Simulation summary

When monoclinic Mo3S5Te in Cm, monoclinic is calculated with HSE06+D3, the volume of the unit cell (Z = 2) is 342.6 Å³. We ran PBEsol on orthorhombic ZrPb in Pnma, orthorhombic and found that its volume of the unit cell is 190.9 Å³, its number of atoms in the cell is 8 and its volume per atom is 23.86 Å³. When rhombohedral Zn6S3Se2Te in R3m, rhombohedral is calculated with PBEsol, the volume of the unit cell (hexagonal axes, Z = 3) is 778.2 Å³. We ran r2SCAN+rVV10 on monoclinic Ti3Nb3W2O16 in C2, monoclinic and found that its volume of the unit cell (Z = 2) is 532.8 Å³.